Calculations on rhombohedral InAs₃ (R-3m, rhombohedral) with r²SCAN yield a unit cell volume (hexagonal axes) of 563.8 Å³ and a number of formula units Z of 6. Calculations on monoclinic Cu₂HgIn₂S₅ (Cm, monoclinic) with HSE yield a unit cell volume of 447.6 Å³, a number of formula units Z of 2 and a volume per atom of 22.38 Å³.